Computed values

MnSiB (space group P21/m) by r2SCAN → unit cell volume (6 atoms) 58.92 Å³
Sr3In4 (space group Immm) by WC (remark: doubtful: it relaxed to a cell whose proportions differ from the given one's by over 8%) → cell volume 444.1 Å³, number of atoms in the cell 14
Cd2ZnF6 (space group Immm) by LDA → cell volume V 212.1 Å³, number of formula units Z 2
Ca7MgV8O16 (space group C2/m) by HSE06 → conventional cell volume 724.5 Å³, number of atoms in the cell 64
SbOF (space group P41) by r2SCAN → cell volume V 212.4 Å³, number of atoms in the cell 12
Sc2AlN3 (space group C2/m) by r2SCAN → unit cell volume 250.0 Å³, number of atoms in the cell 24
cubic diamond (C) by CHGNet 0.3.0 (machine-learned potential) → cell volume V 45.60 Å³, number of atoms in the cell 8
Nb3Ru2 (space group P4/mmm) by r2SCAN → volume of the conventional unit cell (Z = 2) 162.2 Å³, volume per atom 16.22 Å³
wurtzite ZnS by r2SCAN → cell volume V 78.27 Å³, number of formula units Z 2
LiCuGa2S4 (space group I-4) by r2SCAN → unit cell volume 306.4 Å³, number of atoms in the cell 16
C16H24Br4CuN2 (space group C2) by r2SCAN+D3(BJ) → cell volume V 1043 Å³, number of formula units Z 2
antifluorite Li2Te by r2SCAN → conventional cell volume 276.4 Å³, number of atoms in the cell 12, volume per atom 23.03 Å³
Ba2RuTaO6 (space group P4/mmm) by PBE → volume of the conventional unit cell (10 atoms) 136.5 Å³
Hf2Nb2CN3 (space group Pmmm) by PET-MAD-S 1.6 (machine-learned potential) → unit cell volume (8 atoms) 91.38 Å³
Ga3AlNSb3 (space group Pmm2) by HSE06 → unit-cell volume (8 atoms) 189.1 Å³
TaSi4C3Ge2 (space group R3m) by optB88-vdW → volume of the conventional unit cell (hexagonal axes) 442.6 Å³, number of atoms in the cell 30